Simulation summary

Formula; Symmetry; Method; Result
B2 MgO; -; rigid-ion Morse (force field); "cell volume V 17.96 Å³; number of formula units Z 1"
W6TaTi; Amm2, no. 38; SevenNet-0 (machine-learned potential); cell volume V (16 atoms) 261.6 Å³
SnSi2O6; C2; PBE; cell volume V (Z = 2) 267.4 Å³
Zr3N; R-3c, no. 167; BLYP; cell volume V (hexagonal axes, Z = 6) 455.6 Å³
ZnLiCl3; Cmc2_1, no. 36; r2SCAN+D3(BJ); "cell volume V 426.9 Å³; number of formula units Z 4"
HgCu2SiTe3S; Pc, no. 7; r²SCAN; "cell volume V 412.8 Å³; number of atoms in the cell 16"
ordered In1.5Ga0.5O3; R3, no. 146; PBE; "cell volume V (hexagonal axes) 379.0 Å³; number of atoms in the cell 30"
B2O3; P1, no. 1; r²SCAN; "cell volume V 472.5 Å³; number of atoms in the cell 35"